Calculations on tantalum diboride (space group R-3m, no. 166) with DFT (r2SCAN) yield a unit cell volume (hexagonal axes, Z = 6) of 175.8 Å³.
With DFT (LDA), we obtain for GeSSe (space group P-3m1, no. 164) a unit cell volume of 121.6 Å³ and a number of formula units Z of 2.
With DFT-PBEsol, we obtain for OsSbS (space group P2_1/c, no. 14) a cell volume of 220.3 Å³, a number of formula units Z of 4 and a volume per atom of 18.36 Å³.
Calculations on lithium molybdate (space group P2_1/c, no. 14) with DFT-PBEsol yield a volume of the conventional unit cell of 370.4 Å³ and a number of atoms in the cell of 28.
Calculations on Zn4As8O7 (space group P3, no. 143) with r2SCAN+rVV10 yield a unit cell volume of 370.9 Å³ and a number of atoms in the cell of 19.
With r2SCAN+rVV10, we obtain for CsTaS3 (cesium tantalum sulfide) (space group P6_3mc, no. 186) a unit cell volume of 274.8 Å³ and a number of atoms in the cell of 10.
Calculations on UGeS (space group I4/mmm, no. 139) with DFT-PBEsol yield a unit-cell volume (Z = 4) of 222.9 Å³ and a volume per atom of 18.58 Å³.
With DFT (r2SCAN), we obtain for Li2ZnSi3 (space group P3m1) a unit cell volume of 92.58 Å³ and a number of atoms in the cell of 6.
With MACE-MPA-0 (machine-learned potential), we obtain for RbLaCuO3 (rubidium lanthanum copper oxide) (space group Imm2, no. 44) a cell volume (Z = 2) of 191.8 Å³.
Calculations on ScBi3O6 (scandium bismuth oxide) (space group R3, no. 146) with DFT-PBE yield a conventional cell volume (hexagonal axes, Z = 3) of 471.1 Å³ and a volume per atom of 15.70 Å³.
With DFT-PBE, we obtain for InGaNAs (space group R3m, no. 160) a volume of the conventional unit cell (hexagonal axes) of 236.9 Å³ and a number of atoms in the cell of 12.
With DFT (r2SCAN), we obtain for Ti2Fe2IrPtGa2 (space group P-4m2, no. 115) a conventional cell volume of 109.8 Å³ and a number of formula units Z of 1.
Calculations on HZO (space group I-4m2, no. 119) with DFT (r2SCAN) yield a unit cell volume of 170.2 Å³ and a number of atoms in the cell of 12.
Calculations on Pb3(BO3)2 (space group P-1, no. 2) with DFT (r2SCAN) yield a unit cell volume (22 atoms) of 331.1 Å³.
With DFT (r2SCAN), we obtain for Li4B3C5 (space group P-6m2, no. 187) a cell volume of 176.4 Å³ and a number of formula units Z of 2.
Calculations on intermetallic Ti4Cd3 (space group I4/mmm, no. 139) with DFT (r2SCAN) yield a unit-cell volume (Z = 2) of 258.9 Å³.
Calculations on Ca2EuNbO6 (calcium europium niobium oxide) (space group R3, no. 146) with DFT (r2SCAN) yield a volume of the unit cell (hexagonal axes) of 414.9 Å³ and a number of formula units Z of 3.
With PBE+D3(BJ), we obtain for In3GaTe2Se2 (space group P3m1, no. 156) a unit-cell volume (8 atoms) of 247.4 Å³.
With r2SCAN+rVV10, we obtain for LiInSnSe4 (lithium indium tin selenide) (space group I-4, no. 82) a volume of the unit cell (Z = 2) of 389.3 Å³.
With DFT-PBE, we obtain for SnZrGe2 (tin zirconium germanide) (space group P-4m2, no. 115) a conventional cell volume (Z = 1) of 120.2 Å³ and a volume per atom of 30.04 Å³.
With DFT (r2SCAN), we obtain for intermetallic Mg3Pd2Ga9 (space group Immm, no. 71) a volume of the unit cell of 477.1 Å³ and a number of atoms in the cell of 28.
With DFT-PBEsol, we obtain for intermetallic ScNiPdIn (space group F-43m, no. 216) a cell volume (16 atoms) of 256.0 Å³ and a volume per atom of 16.00 Å³.
With Stillinger-Weber (force field), we obtain for Cd3HgSe4 (cadmium mercury selenide) (space group P3m1, no. 156) a volume of the unit cell of 444.7 Å³ and a number of formula units Z of 2.
With DFT-PBEsol, we obtain for Al2SSe2 (space group Cc) a unit cell volume (Z = 4) of 472.6 Å³ and a volume per atom of 23.63 Å³.
Calculations on Sr2H3Br (space group P-3m1, no. 164) with r2SCAN+D3(BJ) yield a conventional cell volume (6 atoms) of 106.2 Å³.
Calculations on Heusler Co2VSi with DFT (r2SCAN) yield a conventional cell volume (16 atoms) of 178.6 Å³.
Calculations on Hf5BN3 (space group P3m1, no. 156) with DFT-PBEsol yield a cell volume (Z = 1) of 118.4 Å³.
Calculations on TiVO4 (titanium vanadium oxide) (space group Cmmm, no. 65) with PET-OMat-S (machine-learned potential) yield a volume of the unit cell (12 atoms) of 126.1 Å³ and a volume per atom of 10.51 Å³.
With DFT-PBE, we obtain for HfWN2 (hafnium tungsten nitride) (space group P-6m2, no. 187) a volume of the conventional unit cell of 50.84 Å³ and a number of formula units Z of 1.
With DFT-PBEsol, we obtain for rock-salt ZnO (space group Fm-3m) a unit cell volume of 78.08 Å³ and a number of formula units Z of 4.
With hybrid DFT (HSE06), we obtain for Ta3Nb3CN2 (space group P3m1, no. 156) a unit cell volume (Z = 1) of 121.6 Å³.
Calculations on Sc6GeSe5 (space group C2/m, no. 12) with DFT (r2SCAN) yield a volume of the unit cell of 493.4 Å³ and a number of atoms in the cell of 24.